{"formula": "SrMgAmRuO6", "sg": "Pc, no. 7", "xc": "r2SCAN shifted to the HSE06 gap", "computed absorption onset energy minus bandgap [eV]": 0.01, "energy at which direct absorption first reaches 10 per micrometre [eV]": 1.87, "direct absorption coefficient at 589 nm [per μm]": 26, "ideal solar cell efficiency for a 0.5 μm thick absorber with direct absorption only [%]": 30.3}
{"formula": "Sc2Fe9Ga4Si2", "sg": "R-3m", "case": "(0001) surface", "xc": "r²SCAN", "electron work function [eV]": 4.9}